Formula, Space group, Method, Result
tetragonal Zr2Ni2Ag, "P4/mbm, No. 127", SevenNet-l3i5 (machine-learned potential), unit cell volume 165.8 Å³; number of atoms in the cell 10
SrPd2In, R-3m, GGA-PBEsol, "unit cell volume (hexagonal axes, 12 atoms) 278.6 Å³"
TiNb5C4, C2/m, r²SCAN, unit cell volume 257.2 Å³; number of formula units Z 2
hexagonal Ti3AgS3, "P63/mmc, No. 194", LDA, unit cell volume (14 atoms) 248.3 Å³
triclinic ZrNbN2, "P-1, No. 2", SevenNet-0 (machine-learned potential), unit cell volume 92.81 Å³; number of atoms in the cell 8; volume per atom 11.60 Å³
Na3Sn2NbN4, P63/mmc, r²SCAN, unit cell volume (Z = 2) 299.2 Å³
tetragonal Fe2Ni3Cu, "P4/mmm, No. 123", r²SCAN, unit cell volume (6 atoms) 66.52 Å³
monoclinic K4CuAgAs2, "C2/m, No. 12", r2SCAN+rVV10, unit cell volume 447.8 Å³; number of formula units Z 2